## monoclinic indium aluminum fluoride (InAlF4) (Cc)
an optimally tuned hybrid (PBE-based) results
optimally tuned αSR: 46.2 %
WF spread Ω for the orbital used to tune the hybrid: 4.52 Å²